Simulation summary

1. Mg2Hg2S3Se (P3m1): PBEsol+D3 directional harmonic mean hole mass ⟨1/mh*⟩⁻¹ 0.263 m0
2. skutterudite SrRu4Sb12: r²SCAN K0 101 GPa
3. beta-FeSi2, neutral Si vacancy defect (Vac_Si), site 16g at 0.13 0.23 0.45, Si-rich: r²SCAN formation energy 3.1 eV
4. Mg3Al7Si4O22 (Amm2): r²SCAN enthalpy of formation -3.1 eV per atom
5. PbH3Br (Cmc2_1, No. 36), at 5 GPa: rVV10 directional harmonic mean hole mass ⟨1/mh*⟩⁻¹ 0.695 m0
6. ordered MoTe1.5Se0.5 (P3m1, No. 156): r2SCAN and r2SCAN+rVV10 no 4.299, nc 2.884
7. Zr5Te4 (I4/m, No. 87), at 300 K: r²SCAN median free path of the heat carriers 42 nm, median group speed of heat-conducting phonon modes 2.1 km s⁻¹, κ-weighted median phonon relaxation time 20 ps
8. Zr5Co4Pt (P4/mmm, No. 123): r²SCAN logarithmic derivative of the magnetic moment with respect to volume 1.67, hydrostatic bulk modulus 139 GPa
9. Lu2Sc2C3 (I213), temperature: 600, carriers: holes, doping: 19: r2SCAN's bands with HSE06's correction to the gap (with spin-orbit coupling) bandgap calculated with spin–orbit coupling (SOC) 1.13 eV
10. CsSbTeO6 (Imma, No. 74): HSE06 volume per atom 15 A^3/atom
11. Ba4NiZn3 (Pmm2, No. 25): r²SCAN unscreened Drude ħω_p 2.73 eV, unscreened plasma energy (minimum over polarisation directions) 1.90 eV, lowest bulk plasmon energy 7.15 eV, negative of the ratio of the real to the imaginary part of the permittivity at 633 nm 0.58, solar absorptance αs (opaque) 39 %, visible light transmission (VLT) through a 10 nm film 42 %
12. CsNbS4 (C2/c): r2SCAN+rVV10 shifted to the HSE06 gap index of refraction at 20° to the a-axis for a wavelength of 589 nm 2.28, n(589 nm) at 20° from c 2.69, refractive index at 589 nm for light polarized along b 3.07
13. potassium oxide (111) [Fm-3m]/strontium orthotitanate (001) [I4/mmm], lattice match 2: r2SCAN+rVV10 work of separation (WoS) 0.522 J/m2, smallest cross-interface atomic separation 2.52 Å, interface dipole Δ -0.946 eV
14. Sr2AgZn (P4/mmm, No. 123): r²SCAN strontium electric field gradient (Vzz) 0.20 ×10²¹ V/m², quadrupole asymmetry parameter for strontium 0.00, Sr quadrupolar coupling constant CQ (absolute value) 1.51 MHz, highest Sr NQR frequency 0.251 MHz, silver electric field gradient (Vzz) -2.78 ×10²¹ V/m², quadrupole asymmetry parameter for silver 0.00
15. (001)-oriented AuAgSn2 surface (P2_1/m, No. 11), 7.0 Å film: r²SCAN surface energy per unit area 0.4 J/m2
16. BaSr2Zn9 (R-3m, No. 166): r²SCAN CIELAB lightness 86, CIELAB red-green coordinate a* 6, colour coordinate b* 6, CIELAB chroma C* 9